Simulation summary

Task: estimate the GFN1-xTB (tight binding) result for MoS2Se2W in Pm.
Answer: cell volume 108.2 Å³, number of formula units Z 1 and volume per atom 18.03 Å³

Q: What does DFT-PBEsol give for H2PbSr3 in Cmcm?
A: The cell volume V (24 atoms) is 637.0 Å³.

Q: What does DFT-r2SCAN give for VTaCN in P31m?
A: The cell volume V is 127.9 Å³, the number of formula units Z is 3 and the volume per atom is 10.66 Å³.

Task: estimate the SevenNet-0 (machine-learned potential) result for AgCu3Nb2 in P3m1.
Answer: unit cell volume 92.94 Å³ and number of formula units Z 1

Task: estimate the MACE-MPA-0 (machine-learned potential) result for CoCuSi2 in Pmc21.
Answer: cell volume V 98.43 Å³ and number of atoms in the cell 8

Task: estimate the r2SCAN+rVV10 result for C5H9CdClN2S3 in P-1.
Answer: cell volume (42 atoms) 551.5 Å³

Task: estimate the r2SCAN+D3(BJ)-ATM result for As2BaCdSr in Cmc21.
Answer: cell volume (20 atoms) 602.3 Å³ and volume per atom 30.12 Å³

Q: What does MACE-MPA-0 (machine-learned potential) give for Al6CoNiRu in P3m1?
A: The volume of the conventional unit cell is 141.4 Å³, the number of formula units Z is 1 and the volume per atom is 15.71 Å³.